Within r2SCAN+SOC, valence-band holes in Y4Te2SeS4 in C2/m is found to have a maximum S²σ/τ at room temperature of 9.4 ×10¹⁰ W/(m K² s), a maximum S²σ/τ at 600 K of 12 ×10¹⁰ W/(m K² s) and a maximum S²σ/τ at 900 K of 10 ×10¹⁰ W/(m K² s).
NaSnP in P63mc was studied in r2SCAN+rVV10, where its electron effective mass mn* (density of states) equals 1.1 m_0, its conduction-band effective DOS at room temperature equals 2.8e+19 cm^-3, its spacing of the two lowest CBs equals 0.83 eV, its hole mass equals 0.48 m_0, its hole DOS mass mdh equals 2.8 m_0 and its effective density of states for holes at room temperature equals 1.2e+20 cm^-3.